Calculated properties

Formula & Space group & Method & Remark & Magnetic moment per formula unit [μB] \\
\hline
CaLaO$_6$TiW & Pc, No. 7 & r2SCAN+U & - & 0.00 \\
cubic elpasolite Cs$_2$F$_6$FeNa & - & BLYP & other calculations of this phase find no net moment & 5.0 \\
Fe2AsI & P-6m2 & r2SCAN+rVV10 & another spin order may be lower & 5.31 \\
AgGa$_2$LiS$_4$ & Pc, No. 7 & r2SCAN & - & 0.00 \\
BaO$_2$Sr & R$\bar{3}$m, No. 166 & r2SCAN+rVV10 & - & 0.00 \\
Cu$_{16}$FeGd$_7$O$_{32}$ & P2, No. 3 & r2SCAN+U & the magnetic order is undecided & 38.00 \\
Ho5Tl3 & Cmmm & r2SCAN & 4f moments left out & 0.00 \\
La$_2$O$_5$Pt & P2$_1$, No. 4 & r2SCAN & - & 0.00 \\
Ag$_2$BeGeSe$_4$ & I$\bar{4}$, No. 82 & r2SCAN & - & 0.00 \\
Co$_4$NiSc & F$\bar{4}$3m, No. 216 & r2SCAN & - & 6.86 \\
AuCsF$_4$ & Immm, No. 71 & r2SCAN & - & 0.00 \\
Cs2PaO3 & Cmcm & r2SCAN+rVV10 & - & 0.00 \\
Zr3Te & I-4 & r2SCAN+rVV10 & - & 0.00 \\
Mn$_2$N$_2$Zn & P6$_3$/mmc, No. 194 & r2SCAN & - & 0.00 \\
ZrTeI & F-43m & r2SCAN+rVV10 & - & 0.00 \\
Ba$_3$MgO$_9$Rh$_2$ & P6$_3$/mmc, No. 194 & r2SCAN & - & 0.00 \\